Within r2SCAN, Ba2Au6ZnAl (R-3m, rhombohedral) is found to have a formation energy from the elements of -0.6 eV/atom.

Within r2SCAN, Pt5CuP (P4/mmm, tetragonal) is found to have a formation energy from the elements of -0.3 eV/atom.

Within r2SCAN, Ti4InGeC2 (P-6m2, hexagonal) is found to have a formation energy from the elements of -0.8 eV/atom.

Within r2SCAN, KBa3TaO6 (R-3c, rhombohedral) is found to have a formation energy from the elements of -2.9 eV/atom.